First-principles data

Within MACE-MPA-0 (machine-learned potential), Ag2Cu2InSn in I4mm is found to have a unit cell volume of 225.6 Å³, a number of atoms in the cell of 12 and a volume per atom of 18.80 Å³. Within PET-OMat-S (machine-learned potential), zinc-blende ZnS in F-43m is found to have a cell volume V (8 atoms) of 161.7 Å³ and a volume per atom of 20.21 Å³. In4AlGa3P8 in P3m1 was studied in MACE-MPA-0 (machine-learned potential), where its unit cell volume (16 atoms) equals 379.4 Å³ and its volume per atom equals 23.71 Å³. ceria (cerium(IV) oxide) in Fm-3m was studied in DFT-r2SCAN, where its unit cell volume equals 160.6 Å³, its number of formula units Z equals 4 and its volume per atom equals 13.38 Å³.